Simulation summary

1. Ti3NiRh2GaAl2 in Amm2: r2SCAN meta-GGA energy above hull 43 meV/atom, cohesive energy 5.16 eV/atom, states at Fermi level 0.21 per eV per atom, unenhanced Sommerfeld coefficient 4.50 mJ/(mol K²), density 6.74 g/cm³
2. CoNi3Cu3 in R3m, rhombohedral: PBEsol+DMFT electronic heat capacity coefficient γ 81.55 mJ/(mol K²)
3. praseodymium oxide bromide (PrOBr) in P4/nmm, tetragonal: r2SCAN+rVV10 isochoric heat capacity (50 K) 21.9 J/(mol K), isochoric heat capacity (100 K) 41.7 J/(mol K), isochoric heat capacity (200 K) 59.1 J/(mol K), isochoric heat capacity (298 K) 66.3 J/(mol K), isochoric heat capacity (600 K) 72.3 J/(mol K), isochoric heat capacity (1000 K) 73.8 J/(mol K)
4. ScNb2Ru5B2 in Cmmm, orthorhombic: r2SCAN meta-GGA energy above hull 0.0 meV/atom, cohesive energy 6.66 eV/atom, states at Fermi level 0.40 per eV per atom, unenhanced Sommerfeld coefficient 9.4 mJ/(mol K²), density 9.37 g/cm³
5. La2Cu4Ga3Sn in P-4m2: r2SCAN meta-GGA energy above hull 33 meV/atom, cohesive energy 4.00 eV/atom, states at Fermi level 0.49 per eV per atom, unenhanced Sommerfeld coefficient 11.5 mJ/(mol K²), density 7.49 g/cm³, formation energy with spin-orbit coupling -0.477 eV/atom
6. Mg2Ni3In2 in R-3m: r2SCAN meta-GGA energy above hull 30 meV/atom, cohesive energy 3.35 eV/atom, states at Fermi level 0.35 per eV per atom, unenhanced Sommerfeld coefficient 5.74 mJ/(mol K²), density 6.72 g/cm³
7. Ca2RuN2 in I4/mmm: PBEsol+DMFT electronic heat capacity coefficient γ 10.890 mJ/(mol K²)
8. Zr2RhAu3 in P4mm, tetragonal: r2SCAN, harmonic ratio of the lowest phonon gap's upper edge to its lower (1 if there is no gap) by r2SCAN 1, zero-point energy by r2SCAN 22.0 meV per atom, vibrational entropy at 298 K by r2SCAN 250.2 J/(mol K)
9. Sc2HfTiRu2Co2 in P4mm: PBEsol+DMFT electronic heat capacity coefficient γ 9.920 mJ/(mol K²)
10. Nb2Ga3 in P4/m: r2SCAN meta-GGA energy above hull 65 meV/atom, cohesive energy 4.61 eV/atom, states at Fermi level 0.47 per eV per atom, unenhanced Sommerfeld coefficient 5.60 mJ/(mol K²), density 8.08 g/cm³
11. Au4AlP10 in R3m, rhombohedral: r2SCAN meta-GGA energy above hull 36 meV/atom, cohesive energy 3.59 eV/atom, states at Fermi level 0.27 per eV per atom, unenhanced Sommerfeld coefficient 9.4 mJ/(mol K²), density 6.62 g/cm³, formation energy with spin-orbit coupling -0.190 eV/atom
12. CaPdPtAl5 in Imm2, orthorhombic: r2SCAN meta-GGA energy above hull 60 meV/atom, cohesive energy 4.48 eV/atom, states at Fermi level 0.28 per eV per atom, unenhanced Sommerfeld coefficient 5.36 mJ/(mol K²), density 5.43 g/cm³, formation energy with spin-orbit coupling -0.752 eV/atom
13. RhCo3N in Pm-3m, cubic: PBEsol+DMFT electronic heat capacity coefficient γ 59.10 mJ/(mol K²)
14. ZrMnIr in Imma, orthorhombic: PBEsol+DMFT electronic heat capacity coefficient γ 24.606 mJ/(mol K²)
15. Pd8Bi2Se in Immm, orthorhombic: r2SCAN meta-GGA energy above hull 64 meV/atom, cohesive energy 3.82 eV/atom, states at Fermi level 0.53 per eV per atom, unenhanced Sommerfeld coefficient 13.8 mJ/(mol K²), density 11.6 g/cm³, formation energy with spin-orbit coupling -0.147 eV/atom
16. HfCoBN in P4/nmm, tetragonal: r2SCAN meta-GGA energy above hull 117 meV/atom, cohesive energy 6.55 eV/atom, states at Fermi level 0.47 per eV per atom, unenhanced Sommerfeld coefficient 4.44 mJ/(mol K²), density 11 g/cm³, formation energy with spin-orbit coupling -1.026 eV/atom